1. Al3Ag4 [C2/m]: r²SCAN unit cell volume (Z = 2) 230.2 Å³
2. huanghoite (BaCeC2O6F): r²SCAN+U unit cell volume (hexagonal axes) 852.1 Å³, number of formula units Z 6, volume per atom 12.91 Å³